Q: What does vdW-DF-cx give for orthorhombic BaZn2O3 (Immm)?
A: The shear modulus (Hill average) is 56.00 GPa, the Young's modulus (Hill average) is 145.6 GPa, the Poisson's ratio (Hill average) is 0.300, the longitudinal speed of sound in a polycrystal is 5.475 km/s and the transverse speed of sound in a polycrystal is 2.925 km/s.

Task: estimate the PET-OMAD-S (machine-learned potential) result for Nb2S5 (C2/c).
Answer: shear modulus (Hill average) 25.11 GPa, Young's modulus (Hill average) 60.52 GPa, highest zone-centre vibration of the computed cell 428.4 cm⁻¹, Poisson's ratio (Hill average) 0.205, longitudinal speed of sound in a polycrystal 4.097 km/s and transverse speed of sound in a polycrystal 2.495 km/s

Task: estimate the SevenNet-l3i5 (machine-learned potential) result for tetragonal Y3Cu2Al (P4/mmm).
Answer: shear modulus (Hill average) 22.82 GPa, Young's modulus (Hill average) 61.73 GPa, elastic constant C11 97.48 GPa, elastic constant C12 55.07 GPa, elastic constant C13 57.70 GPa and elastic constant C33 92.07 GPa

Q: What does DFT (r2SCAN) give for rhombohedral CaLa2ZrO6 (R3)?
A: The shear modulus (Hill average) is 57.32 GPa, the Young's modulus (Hill average) is 147.1 GPa, the elastic constant C11 is 239.3 GPa, the elastic constant C12 is 117.1 GPa and the elastic constant C13 is 64.38 GPa.